Within PET-OMat-S (machine-learned potential), CoBa<sub>2</sub>Ge (space group R3m) is found to have a cell volume (hexagonal axes, Z = 3) of 429.8 Å³.